Q: What does r2SCAN with spin–orbit coupling give for CsRb3Ag2Bi2 (space group #6)?
A: The magnitude of the valence-band spin splitting is 38 meV, the spin splitting ΔCB is 0.00 meV and the spin-splitting parameter α of the conduction band is 0.20 eV Å.